{"compound": "CuFeAlO4", "space_group": "P21, monoclinic", "method": "r2SCAN+U", "elastic tensor component C44 [GPa]": 95.8, "elastic tensor component C55 [GPa]": 50.1, "elastic tensor component C66 [GPa]": 100, "elastic tensor component C15 [GPa]": 9.0, "elastic tensor component C25 [GPa]": -16.9, "elastic tensor component C35 [GPa]": 19.8}
{"compound": "CaRuPdSi2", "space_group": "I-4m2", "method": "DFT (r2SCAN)", "elastic tensor component C11 [GPa]": 237, "elastic tensor component C12 [GPa]": 101, "elastic tensor component C13 [GPa]": 72.2, "elastic tensor component C33 [GPa]": 194, "elastic tensor component C44 [GPa]": 75.7, "elastic tensor component C66 [GPa]": 116}
{"compound": "NiGeO3", "space_group": "Pmma, orthorhombic", "method": "r2SCAN+U", "elastic tensor component C11 [GPa]": 60.0, "elastic tensor component C12 [GPa]": 57.2, "elastic tensor component C13 [GPa]": 50.8, "elastic tensor component C22 [GPa]": 342, "elastic tensor component C23 [GPa]": 78.9, "elastic tensor component C33 [GPa]": 159}
{"compound": "LaNi3ZnAl", "space_group": "P2/m", "method": "DFT (r2SCAN)", "elastic tensor component C11 [GPa]": 183, "elastic tensor component C12 [GPa]": 102, "elastic tensor component C13 [GPa]": 71.9, "elastic tensor component C22 [GPa]": 192, "elastic tensor component C23 [GPa]": 88.1, "elastic tensor component C33 [GPa]": 174}